{"compound": "YNi2Ga2", "space_group": "P4/nmm, #129", "method": "DFT (r2SCAN)", "crystallographic density Dx [g cm⁻³]": 7.18}
{"compound": "Cu2ZnSiSe3S", "space_group": "Cm", "method": "DFT (r2SCAN)", "band center ε_4p − E_VBM of occupied Se states [eV]": -3.91, "number of electrons in occupied 3p states per S atom": 4.9, "band center ε_3p − E_VBM of occupied S states [eV]": -4.60}
{"compound": "NiPSe", "space_group": "Pbca, #61", "system": "(001) face", "method": "DFT (r2SCAN)", "surface energy γ [J/m^2]": 0.28}
{"compound": "PbSnSTe", "space_group": "P21/m, #11", "system": "(010) face, film 4.3 angstroms in thickness", "method": "TASK", "surface electron affinity [eV]": 2.69}
{"compound": "HfVGe", "space_group": "P4/nmm, #129", "method": "DFT (PBEsol)", "theoretical E_gap [eV]": 0.00}
{"compound": "LiLuPdGe", "space_group": "F-43m, #216", "method": "DFT (PBEsol)", "stiffness matrix element C44 [GPa]": 68.10, "polycrystalline Poisson's ratio ν (Hill average)": 0.308, "longitudinal sound velocity vl (polycrystalline) [km/s]": 4.195, "transverse acoustic velocity vT in polycrystalline form [km/s]": 2.208, "θD^el [K]": 291.0}
{"compound": "Ba5Sb8S17", "space_group": "C2/c, #15", "method": "r2SCAN+rVV10", "mh at 9° to [100] [m_e]": 1.2, "hole effective mass along [010] [m_e]": 3.0, "mh* (9° from c*) [m_e]": 8.4}
{"compound": "NaNbS2", "space_group": "P-6m2, #187", "method": "DFT (r2SCAN)", "theoretical Eg (direct) [eV]": 1.534}
{"compound": "In(NH3)(NH2)F2", "space_group": "P21/c", "system": "holes", "method": "HSE06 with spin–orbit coupling", "thermoelectric power (TEP) at 300 K with doping of 1e+18 per cubic centimetre [μV/K]": 664, "thermoelectric power (TEP) at 300 K with doping of 1e+19 per cubic centimetre [μV/K]": 466, "thermoelectric power (TEP) at 300 K with doping of 1e+20 per cubic centimetre [μV/K]": 270, "thermoelectric power (TEP) at 300 K with doping of 1e+21 per cubic centimetre [μV/K]": 88}
{"compound": "Lu2Te3", "space_group": "Fddd", "method": "r2SCAN+rVV10 shifted to the HSE06 gap", "RI at 589 nm (along a)": 3.57, "index of refraction along b at a wavelength of 589 nm": 3.50, "refractive index nc at 589 nm": 3.52}
{"compound": "Hf2GeAs", "space_group": "P4/mmm, #123", "method": "DFT (r2SCAN)", "compression modulus [GPa]": 129}
{"compound": "Ca5Ge3O11", "space_group": "P-1, #2", "system": "(01-1) face", "method": "DFT (r2SCAN)", "surface electron affinity (semilocal DFT) [eV]": 1.74, "surface semi-local DFT ionization potential (IP) [eV]": 5.86}
{"compound": "antifluorite Na2Se", "method": "r2SCAN+rVV10", "vibrational free energy at 50 K [meV per atom]": 27, "vibrational free energy at 100 K [meV per atom]": 22, "vibrational free energy at 200 K [meV per atom]": 1, "vibrational free energy at 298 K [meV per atom]": -31, "vibrational free energy at 600 K [meV per atom]": -173, "vibrational free energy at 1000 K [meV per atom]": -421}
{"compound": "a-Al40O60", "system": "Sr atom occupying an Al site (SrAl), averaged over sites, Fermi level at the valence band maximum, both Sr and Al referenced to their fcc phases", "method": "DFT (r2SCAN)", "remark": "the same calculation in HSE06 failed its lab check; a learned potential made the glass", "defect formation enthalpy in charge state 0 [eV]": 3.90, "defect formation enthalpy in charge state -1 [eV]": 4.25}
{"compound": "Sr2ScPd3As4", "space_group": "P-4m2, #115", "method": "DFT (r2SCAN)", "modulus of the scandium nuclear quadrupole coupling e²Qq/h [MHz]": 7.65, "highest Sc NQR frequency [MHz]": 1.64}
{"compound": "Sr2HfRuO6", "space_group": "Fm-3m", "method": "DFT (r2SCAN)", "Curie temperature TC [K]": 339, "magnetic transition temperature (MFA) [K]": 438, "Curie–Weiss temperature [K]": 438, "bandwidth of spin-wave excitations [meV]": 161}
{"compound": "Ba2SrBi2", "space_group": "Cmc21, #36", "system": "conduction electrons", "method": "HSE06 with spin–orbit coupling", "thermoelectric power (TEP) at 300 K with doping of 1e+18 per cubic centimetre [μV/K]": -377, "thermoelectric power (TEP) at 300 K with doping of 1e+19 per cubic centimetre [μV/K]": -191, "thermoelectric power (TEP) at 300 K with doping of 1e+20 per cubic centimetre [μV/K]": -63, "thermoelectric power (TEP) at 300 K with doping of 1e+21 per cubic centimetre [μV/K]": -27}
{"compound": "K3AlP2", "space_group": "P-1, #2", "system": "H interstitial defect (H_i), defect formation energy minimized over growth conditions", "method": "r2SCAN+rVV10 with HSE06 band edges", "remark": "further charges may be stable", "E_form (EF at midgap) [eV]": 0.37}
{"compound": "AsSe2", "space_group": "P21, #4", "method": "AMSET (on r2SCAN's bands)", "μn in the cell [cm²/(V s)]": 65.4, "hole mobility μp in the solar cell [cm²/(V s)]": 20.4}
{"compound": "KAu2SbS4", "space_group": "I222, #23", "method": "r2SCAN+rVV10", "energy separation between the two highest valence bands [eV]": 0.77}
{"compound": "CsEuBr3", "space_group": "Pnma, #62", "method": "r2SCAN+rVV10", "specific heat cv at 298 K [J g⁻¹ K⁻¹]": 0.234}
{"compound": "InAlP2", "space_group": "I-42d, #122", "method": "hybrid DFT (HSE06)", "ΔHf [eV atom⁻¹]": -0.54}
{"compound": "Bi2Co2O7", "space_group": "Fd-3m, #227", "method": "r2SCAN+U", "Fermi-level density of states [per eV per atom]": 0.14}
{"compound": "GaRhO3", "space_group": "R-3, #148", "system": "(0001) face, top layer Ga, then 3 O", "method": "DFT (r2SCAN)", "theoretical forbidden gap width at the crystal surface [eV]": 1.39}